Simulation summary

formula	symmetry	method	remark	result
C15 TaV2	-	optB88-vdW	-	net magnetic moment 0.00 μB/formula unit
NaPVO4	I-4	r2SCAN+D3(BJ)	another spin order may be lower	total magnetic moment per formula unit 3.00 μB
LiDySe2	R-3m	PBEsol+SOC	other calculations of this phase find no net moment	magnetic moment 4.91 μB per formula unit
Na2Ga2As2O	R3m	r²SCAN	-	net moment 0.00 μB/formula unit
VGe2I6	C2/m	LDA	-	total spin moment per formula unit 3.00 μB
CoRu11O48	P1	r2SCAN+rVV10	the magnetic order is undecided	magnetic moment 3.0 μB per formula unit
Ti2GeH	P63/mmc	r²SCAN	the magnetic order is undecided	total magnetic moment per formula unit 0.91 Bohr magnetons
Na4Mn5O12	C2/c	r²SCAN	-	total magnetic moment per formula unit 15.00 μB